At the MACE-MPA-0 (machine-learned potential) level, HgS2 in Pa-3, #205 shows a unit cell volume (12 atoms) of 275.2 Å³ and a volume per atom of 22.94 Å³.
At the DFT-r2SCAN level, Fe2Nb4O13 in Cmmm, #65 shows a volume of the unit cell of 997.1 Å³, a number of atoms in the cell of 76 and a volume per atom of 13.12 Å³.
At the DFT-r2SCAN level, Fe5AlSi4 in P4/mmm, #123 shows a conventional cell volume (Z = 1) of 103.6 Å³.
At the r²SCAN+rVV10 level, C7H5Cl2NO2 in P212121, #19 shows a conventional cell volume of 786.8 Å³ and a number of atoms in the cell of 68.
At the DFT-PBEsol level, In4PAs2Sb in Pmm2, #25 shows a unit-cell volume of 232.2 Å³, a number of atoms in the cell of 8 and a volume per atom of 29.03 Å³.
At the PBE+U level, Li2MnVO5 in P4/nmm, #129 shows a conventional cell volume of 208.1 Å³ and a number of atoms in the cell of 18.
According to DFT-r2SCAN, CaRh2O6 in P-31m, #162 has a volume of the conventional unit cell (9 atoms) of 113.8 Å³.
At the DFT-r2SCAN level, YCu4Au8 in I4/mmm, #139 shows a unit cell volume (Z = 2) of 432.6 Å³.
According to PET-OMat-S (machine-learned potential), ordered Hf0.5Zr0.5C in R-3m, #166 has a unit cell volume (hexagonal axes) of 153.5 Å³ and a number of atoms in the cell of 12.
According to SevenNet-l3i5 (machine-learned potential), LaScF6 in Fm-3m, #225 has a cell volume of 664.7 Å³ and a number of formula units Z of 4.
At the GFN1-xTB (tight binding) level, Pd in Fm-3m shows a conventional cell volume (4 atoms) of 63.37 Å³.
At the DFT-r2SCAN level, orthorhombic perovskite CuSeO3 shows a unit cell volume of 235.4 Å³ and a number of atoms in the cell of 20.
At the PET-OMat-S (machine-learned potential) level, B1 CdSe shows a volume of the conventional unit cell (Z = 4) of 190.0 Å³.
At the DFT-PBE level, VSi2C3 in P3m1, #156 shows a cell volume of 130.6 Å³ and a number of atoms in the cell of 12.
According to HISS, Ta5Au in C2/m has a volume of the unit cell (Z = 2) of 213.9 Å³.
According to r²SCAN+rVV10, BaFe2O4 in C2, #5 has a cell volume V of 443.2 Å³ and a number of formula units Z of 4.